With r²SCAN, we obtain for NbMo3 (space group Fm-3m) a volume of the conventional unit cell (16 atoms) of 258.2 Å³.

Calculations on Ta2HfSiC3 (space group R3m) with GGA-PBEsol yield a volume of the conventional unit cell (hexagonal axes) of 249.4 Å³ and a number of formula units Z of 3.

With MACE-MPA-0 (machine-learned potential), we obtain for CuThAsO (space group P4/nmm) a volume of the conventional unit cell (Z = 2) of 132.7 Å³ and a volume per atom of 16.58 Å³.

Calculations on B19 PtTi with SCAN yield a volume of the conventional unit cell (Z = 2) of 60.56 Å³ and a volume per atom of 15.14 Å³.

With DFT-LDA, we obtain for zinc-blende GaN (space group F-43m) a volume of the conventional unit cell of 92.04 Å³ and a number of atoms in the cell of 8.

Calculations on rocksalt SnTe with PBEsol+SOC yield a volume of the conventional unit cell (Z = 4) of 248.2 Å³.

With DFT-LDA, we obtain for AlBP2 (space group Cm) a volume of the conventional unit cell of 246.0 Å³, a number of atoms in the cell of 16 and a volume per atom of 15.37 Å³.

Calculations on ScTaO4 (space group Cmc21) with GGA-PBEsol yield a volume of the conventional unit cell (24 atoms) of 303.2 Å³ and a volume per atom of 12.63 Å³.

With HSE06+D3, we obtain for ZrTi2S3Se3 (space group R3) a volume of the conventional unit cell (hexagonal axes, 27 atoms) of 594.2 Å³ and a volume per atom of 22.01 Å³.

With HSE06+D3, we obtain for Au2CdSiTe4 (space group I-42m) a volume of the conventional unit cell of 469.0 Å³ and a number of atoms in the cell of 16.

Calculations on Os2Al2Cu3CaO12 (space group Pn-3) with r2SCAN+U yield a volume of the conventional unit cell of 389.6 Å³ and a number of atoms in the cell of 40.

Calculations on the sodium palladium oxide NaPd2O3 (space group R-3m) with GGA-PBEsol yield a volume of the conventional unit cell (hexagonal axes) of 523.6 Å³ and a number of formula units Z of 6.

With GGA-PBEsol, we obtain for Sr2CN2H2 (space group P-3m1) a volume of the conventional unit cell (7 atoms) of 115.6 Å³.

Calculations on the chromium silicide CrSi2 (space group P6422) with GGA-PBE yield a volume of the conventional unit cell (Z = 3) of 107.5 Å³.

Calculations on Sr3La2Al2O11 (space group C2/c) with r²SCAN yield a volume of the conventional unit cell (Z = 4) of 933.8 Å³ and a volume per atom of 12.97 Å³.

Calculations on ZrCo2As2 (space group I4/mmm) with BLYP yield a volume of the conventional unit cell (10 atoms) of 157.8 Å³.